Ag2ZnSiS2Se2 (Fmm2), on the lattice of Ag2ZnGeS2Se2 by PET-OMat-S (machine-learned potential) → wavenumber of the lowest-lying optical phonon at the Brillouin zone centre (negative if imaginary) 41.56 1/cm